Formula & Symmetry & Theory & Vzz at the Te nucleus [×10²¹ V/m²] & (Vxx − Vyy)/Vzz at the Te site & Vzz at the O nucleus [×10²¹ V/m²] & (Vxx − Vyy)/Vzz at the O site & O NQCC (absolute value) [MHz] & max. NQR freq. (O) [MHz] \\
\hline
TiRaTeO6 & P-31c & r2SCAN & -0.32 & 0.00 & 9.10 & 0.11 & 5.63 & 1.69 \\